We ran r2SCAN on CoV3S6 (P6322) and found that its states at the Fermi level per eV per atom of its element (Co 3d) is 0.45, its states at the Fermi level per eV per atom of its element (V 3d) is 1.01 and its states at the Fermi level per eV per atom of its element (S 3p) is 0.12.